Calculated properties

* LaTiSbO6 (space group P-31c): DFT (r2SCAN) ε_∞ 4.24, ionic dielectric constant ε_ion 17.6, refr. index 2.06, birefringence magnitude 0.165, electronic zero-frequency reflectivity R(0) 0.120, electronic polarizability 15.2 Å³ per formula unit